[r2SCAN] Sr5Pd3 (I4/mcm): Sr 4d partial density of states at the Fermi level per eV per Sr atom = 0.44, Pd 4d partial density of states at the Fermi level per eV per Pd atom = 0.089
[r2SCAN] ScRu3B4 (Cmcm): Sc 3d partial density of states at the Fermi level per eV per Sc atom = 0.17, Ru 4d partial density of states at the Fermi level per eV per Ru atom = 0.62, B 2p partial density of states at the Fermi level per eV per B atom = 0.089
[r2SCAN] Ca2CuGa7 (P-4m2): Ca 3d partial density of states at the Fermi level per eV per Ca atom = 0.22, Cu 3d partial density of states at the Fermi level per eV per Cu atom = 0.090, Ga 4s partial density of states at the Fermi level per eV per Ga atom = 0.032, Ga 4p partial density of states at the Fermi level per eV per Ga atom = 0.18
[r2SCAN] Cu2SnSeS2 (Cmc21): Cu 3d partial density of states at the Fermi level per eV per Cu atom = 0.006, Sn 5s partial density of states at the Fermi level per eV per Sn atom = 0.00, Sn 5p partial density of states at the Fermi level per eV per Sn atom = 0.00, Se 4p partial density of states at the Fermi level per eV per Se atom = 0.003, S 3p partial density of states at the Fermi level per eV per S atom = 0.005
[r2SCAN] PtTlH4 (C2/c): Pt 5d partial density of states at the Fermi level per eV per Pt atom = 0.071, Tl 6s partial density of states at the Fermi level per eV per Tl atom = 0.008, Tl 6p partial density of states at the Fermi level per eV per Tl atom = 0.078, H 1s partial density of states at the Fermi level per eV per H atom = 0.021
[r2SCAN] Cu7Ag (I4/mmm): Cu 3d partial density of states at the Fermi level per eV per Cu atom = 0.091, Ag 4d partial density of states at the Fermi level per eV per Ag atom = 0.054
[r2SCAN] Y5AgAl4 (P4/mmm): Y 4d partial density of states at the Fermi level per eV per Y atom = 0.70, Ag 4d partial density of states at the Fermi level per eV per Ag atom = 0.13, Al 3p partial density of states at the Fermi level per eV per Al atom = 0.23
[r2SCAN] CoNi2Ga6 (P-3m1): Co 3d partial density of states at the Fermi level per eV per Co atom = 1.12, Ni 3d partial density of states at the Fermi level per eV per Ni atom = 0.40, Ga 4s partial density of states at the Fermi level per eV per Ga atom = 0.048, Ga 4p partial density of states at the Fermi level per eV per Ga atom = 0.30
[r2SCAN] TaPtCu (P-6m2): Ta 5d partial density of states at the Fermi level per eV per Ta atom = 0.93, Pt 5d partial density of states at the Fermi level per eV per Pt atom = 0.29, Cu 3d partial density of states at the Fermi level per eV per Cu atom = 0.091
[r2SCAN] SrMgNi (Immm): Sr 4d partial density of states at the Fermi level per eV per Sr atom = 0.44, Ni 3d partial density of states at the Fermi level per eV per Ni atom = 0.29
[r2SCAN+rVV10] Pu3Br7Cl (P3m1): Pu 6d partial density of states at the Fermi level per eV per Pu atom = 0.050, Pu 5f partial density of states at the Fermi level per eV per Pu atom = 2.67, Br 4p partial density of states at the Fermi level per eV per Br atom = 0.030, Cl 3p partial density of states at the Fermi level per eV per Cl atom = 0.039
[r2SCAN] MnGaGe (I4/mmm): Mn 3d partial density of states at the Fermi level per eV per Mn atom = 0.91, Ga 4s partial density of states at the Fermi level per eV per Ga atom = 0.061, Ga 4p partial density of states at the Fermi level per eV per Ga atom = 0.22, Ge 4s partial density of states at the Fermi level per eV per Ge atom = 0.056, Ge 4p partial density of states at the Fermi level per eV per Ge atom = 0.27
[r2SCAN] Y2Rh2In (C2/c): Y 4d partial density of states at the Fermi level per eV per Y atom = 0.58, Rh 4d partial density of states at the Fermi level per eV per Rh atom = 0.48, In 5s partial density of states at the Fermi level per eV per In atom = 0.051, In 5p partial density of states at the Fermi level per eV per In atom = 0.52
[r2SCAN] VPt9Al2 (P4/mmm): V 3d partial density of states at the Fermi level per eV per V atom = 0.80, Pt 5d partial density of states at the Fermi level per eV per Pt atom = 0.67, Al 3p partial density of states at the Fermi level per eV per Al atom = 0.098
[r2SCAN] Ni2Ru2Rh7 (P-1): Ni 3d partial density of states at the Fermi level per eV per Ni atom = 1.15, Ru 4d partial density of states at the Fermi level per eV per Ru atom = 1.14, Rh 4d partial density of states at the Fermi level per eV per Rh atom = 1.05
[r2SCAN] ZrTi2Al (Amm2): Zr 4d partial density of states at the Fermi level per eV per Zr atom = 0.48, Ti 3d partial density of states at the Fermi level per eV per Ti atom = 0.69, Al 3p partial density of states at the Fermi level per eV per Al atom = 0.14